DFT results

According to OFR2, VPt4S6Se4 in P3m1 (remark: another spin order may be lower) has a net magnetic moment of 1.17 μB per formula unit.
At the DFT (r2SCAN) level, TiMoSn in P63/mmc, No. 194 shows a net magnetic moment of 1.7 μB per formula unit.